Within r²SCAN, Bi2InO6 in P321 is found to have a Bi-6s N(E$_F$) per eV per Bi atom of 0.22, a Bi-6p N(E$_F$) per eV per Bi atom of 0.029, an In-5s N(E$_F$) per eV per In atom of 0.008, an In-5p N(E$_F$) per eV per In atom of 0.018 and an O-2p N(E$_F$) per eV per O atom of 0.19.

Within r²SCAN, Mg$_5$Au in Cmcm is found to have a hyperbolic window width of 0.00 eV and an average interband ε₂ between 800 and 2500 nm of 57.

Within SG4, SrPdO$_3$ in P6$_3$22 is found to have a stiffness matrix element C13 of 64.35 GPa, a stiffness matrix element C33 of 261.3 GPa, a stiffness matrix element C44 of 45.74 GPa, a Hill-averaged Poisson ratio of 0.311, a longitudinal wave velocity of the polycrystalline aggregate of 5.331 km s⁻¹ and a v$_t$ (polycrystal) of 2.791 km s⁻¹.

Within r2SCAN+rVV10, TlLaI in P$\bar{3}$m1 is found to have a hole effective mass m$_h$* in the (001) plane of 0.50 m₀ and a hole effective mass along c of 1.1 m₀.

Within r2SCAN+rVV10, ZnWS$_4$ in C2/c is found to have a ΔH$_f$ of -0.54 eV per atom.

Ti$_2$PtS$_4$Se$_2$ in P3m1 was studied in rVV10, where its volume per atom equals 20.7 Å3/atom.

1T'-MoTe$_2$(001) on top of Cu(110) was studied in r2SCAN+rVV10, where its work of separation equals 1.28 J/m², its shortest distance across the interface equals 2.57 Å and its V$_{CPD}$ equals 0.197 eV.

Tl$_5$AmS$_4$ in C2/m was studied in r2SCAN+rVV10, where its saturation magnetisation μ_0M_s equals 0.24 T and its spin polarization at the Fermi level equals 100 %.

Within r²SCAN, YGaTeO$_6$ in P$\bar{3}$1c is found to have a static ε$_r$ of 12.4.

Li$_5$ReN$_4$ in Pmmn (at 300 K) was studied in r²SCAN, where its intragrain lattice thermal conductivity along a for a grain size of 100 nm equals 5.2 W/m·K, its lattice thermal conductivity along the b axis within a single 100 nm grain equals 5.3 W/m·K and its c-axis lattice thermal conductivity of a single 100 nm grain equals 4.6 W/m·K.

Within HSE06+D3, CsAlTe$_2$ in I$\bar{4}$2d is found to have a ΔH$_f$ of -0.90 eV per atom.

Within r2SCAN+rVV10, La4As3Se in Pmmm is found to have an unscreened Drude plasma energy of 3.26 eV, a minimum Drude plasma frequency over polarization directions of 3.21 eV, a lowest plasmon energy ħω_pl of 1.04 eV, an energy width of the transparent range above the plasmon of 0.37 eV, a percentage of solar radiation absorbed by an opaque slab of 67 % and a visible transmittance T$_{vis}$ at a film thickness of 10 nm of 49 %.

Within r²SCAN, Na$_3$GaS$_3$ in P2$_1$/c is found to have a maximum phonon wavenumber of 410 cm-1, a highest long-wavelength LO phonon frequency ω$_{LO}$ of 410 cm-1, a mean vibrational frequency of 178 cm-1, a Θ$_D$ from the first moment of the phonon DOS of 341 K, a widest gap in the phonon density of states of 25 cm-1 and a zero-point energy of 33.1 meV atom⁻¹.

ordered In0.25Ga0.25Al0.5N in Cm was studied in WC, where its volume per atom equals 12.0 Å3/atom.

Mg2ZnGa4 in I4/mmm was studied in r2SCAN, from the optical spectrum, where its conduction-electron plasma energy equals 5.42 eV.

Within WC, KNaCdTe2 in I-4m2 is found to have a stiffness matrix element C13 of 9.98 GPa, a stiffness matrix element C33 of 37.40 GPa, a stiffness matrix element C44 of 0.78 GPa and a Hill-averaged Poisson ratio of 0.386.